DFT results

Calculations on hematophanite (Fe3Pb4O8Cl) with DFT-PBEsol (remark: other calculations of this phase find no net moment) yield a net magnetisation of 11.30 μB per formula unit.
With DFT-HSE06, we obtain for Ir4Mn in I4/m, no. 87 (remark: not the ground state) a net magnetisation of 3.77 μB per formula unit.
Calculations on As4Te3S in C2/c, no. 15 with r2SCAN+rVV10 yield a net magnetisation of 0.00 μB per formula unit.
With optB86b-vdW, we obtain for CuAgIrBr6 in R3 (remark: another spin order may be lower) a net magnetisation of 0.98 μB per formula unit.
Calculations on Mo7Nb8CrO32 in Fmmm, no. 69 with r2SCAN+U yield a net magnetisation of 0.00 μB per formula unit.
With DFT-PBEsol, we obtain for Ni2Pd in Immm, no. 71 a net magnetisation of 1.70 μB per formula unit.
Calculations on IrBrCl3 in Cc, no. 9 with r2SCAN+rVV10 yield a net magnetisation of 0.00 μB per formula unit.
With DFT-r2SCAN, we obtain for zircon-type TiSiO4 a net magnetisation of 0.00 μB per formula unit.
With TPSS, we obtain for Cu3Au-type Ni3Pt a net magnetisation of 2.42 μB per formula unit.
With r2SCAN+rVV10, we obtain for Y2Br3 in C2/m, no. 12 a net magnetisation of 0.00 μB per formula unit.
With DFT-r2SCAN, we obtain for GaCu2BSe4 in I-4, no. 82 a net magnetisation of 0.00 μB per formula unit.
Calculations on CuK2F2Br2 in C2/m, no. 12 with r2SCAN+rVV10 (remark: another spin order may be lower) yield a net magnetisation of 1.00 μB per formula unit.
With BEEF-vdW, we obtain for inverse spinel Fe2MgO4 in Imma, no. 74 a net magnetisation of 0.00 μB per formula unit.
With r2SCAN+rVV10, we obtain for ZrSeS in P3m1, no. 156 a net magnetisation of 0.00 μB per formula unit.
With DFT-r2SCAN, we obtain for GaNi6Te2 in I4mm, no. 107 a net magnetisation of 0.00 μB per formula unit.
With DFT-r2SCAN, we obtain for Co3RhFe4 in P4/mmm, no. 123 a net magnetisation of 18.66 μB per formula unit.